DFT results

At the PBEsol+DMFT level, Hf2VTe6 [C2/m] shows a largest persistent d-electron local moment in the paramagnet of 1.851 μB, a max. d-shell μ_inst of 2.434 μB and an effective mass enhancement of 2.637.
At the PBEsol+DMFT level, SrNbO3 [R-3c] shows a largest persistent d-electron local moment in the paramagnet of 0.166 μB, a max. d-shell μ_inst of 1.494 μB and an effective mass enhancement of 1.223.